First-principles data

Formula	Symmetry	Method	Remark	Result
perovskite RbFeF₃	-	PBEsol	not the ground state	cell volume 70.67 Å³; number of formula units Z 1
K5LaBi4Te10	C2/m	r2SCAN+rVV10	-	cell volume (40 atoms) 1472 Å³
YAu	Cmcm	r2SCAN	-	cell volume 190.3 Å³; number of formula units Z 4
BaRu₂Ge₂	Fddd	PBEsol	-	cell volume 841.2 Å³; number of formula units Z 8
ZrPtP	P6̄m2	r2SCAN	-	cell volume 51.03 Å³; number of formula units Z 1; volume per atom 17.01 Å³
Zn₂I₃Cl₃	C2	r2SCANh	-	cell volume (16 atoms) 554.6 Å³
ZrTa₂AlC₂	P6₃mc	MACE-MPA-0 (machine-learned potential)	-	cell volume 167.2 Å³; number of formula units Z 2
orthorhombic SnSe	Pnma	rev-vdW-DF2	-	cell volume (8 atoms) 217.9 Å³
SrSF	C2/m	SOGGA	-	cell volume (12 atoms) 225.8 Å³
InN	F-43m	HSE06	-	cell volume (Z = 4) 123.8 Å³; volume per atom 15.47 Å³
KSe₈	I4/mmm	r2SCAN+D4	-	cell volume 611.9 Å³; number of atoms in the cell 18
Na₂CaMgAs₂	P4̄m2	r2SCAN	-	cell volume (Z = 1) 156.8 Å³
Ti₃O₅	C2/c	HSE06	-	cell volume 410.9 Å³; number of formula units Z 4
Hf₂Zr₂Zn₃Ga	Fmmm	r2SCAN	-	cell volume (32 atoms) 579.2 Å³; volume per atom 18.10 Å³
Ba4AsBiO	I4mm	HISS	-	cell volume 495.7 Å³; number of formula units Z 2
RhP	Pnma	rev-vdW-DF2	-	cell volume 114.0 Å³; number of atoms in the cell 8; volume per atom 14.25 Å³
WO(P₂O₇)	Pnma	r2SCAN	-	cell volume (Z = 4) 621.3 Å³; volume per atom 14.12 Å³
InBAsSb	R3m	PET-MAD-S 1.6 (machine-learned potential)	-	cell volume (hexagonal axes, Z = 3) 275.9 Å³
Ag₂Se	P3̄m1	PBEsol	-	cell volume (Z = 1) 58.50 Å³; volume per atom 19.50 Å³
ZrIr₂Ga	I4/mmm	PBEsol	-	cell volume 124.4 Å³; number of formula units Z 2
TiMo2N3	P-3m1	PBE	-	cell volume (Z = 2) 119.3 Å³
Nb₆V₃Ni₃C₂	Imm2	r2SCAN	-	cell volume 763.8 Å³; number of formula units Z 4
W₃MoS₈	Imm2	PET-OMat-S+D3(BJ) (machine-learned potential)	-	cell volume 422.3 Å³; number of atoms in the cell 24
Na₃BO₃	Cmc2₁	r2SCAN	-	cell volume (28 atoms) 332.1 Å³
Ca4Pt2FeNiN2	I4/mmm	r2SCAN	-	cell volume (Z = 2) 350.9 Å³; volume per atom 17.55 Å³
VW₂Ge₃Si₃	I4mm	PBEsol	-	cell volume (Z = 2) 249.8 Å³
MgGa₂Te₄	I4̄	r2SCAN+rVV10	-	cell volume (14 atoms) 446.7 Å³; volume per atom 31.91 Å³
Ta2Ti5	C2/m	mBEEF	-	cell volume (Z = 2) 238.4 Å³
La₂PdGa₁₀	I4/mmm	r2SCAN	-	cell volume 507.8 Å³; number of atoms in the cell 26
BaTiF6	Fm-3m	SCAN+rVV10	-	cell volume 704.0 Å³; number of formula units Z 4
CaMgAg₄Si₂S₈	Amm2	PBEsol	-	cell volume (Z = 2) 696.1 Å³
MgV₂O₅	Cmcm	PBEsol	-	cell volume (32 atoms) 402.0 Å³